First-principles data

With r²SCAN with HSE06 band edges, we obtain for a Rb monovacancy in RbZn2(HPO4)(PO4) (P-1, triclinic) (remark: further charges may be stable) an emission bandwidth at 300 K for electron capture by a center of charge 0 of 0.76 eV.

Calculations on a substitutional Cr impurity at the Cu site in copper gold indium sulfide CuAuIn2S4 (Fmm2, orthorhombic) with r²SCAN with HSE06 band edges yield a luminescence band width at 300 K for capture of a hole by the defect with charge 0 of 0.26 eV.

With r²SCAN with HSE06 band edges, we obtain for a substitutional Al impurity at the Mg site in MgSe2O5 (Pbcn, orthorhombic) a luminescence band width at 300 K for capture of a hole by the defect with charge 0 of 0.77 eV.

With r²SCAN+rVV10 with HSE06 band edges, we obtain for Mn on Cd's site in RbCdCl3 (Pnma) an emission bandwidth at 300 K for electron capture by a center of charge +1 of 0.56 eV.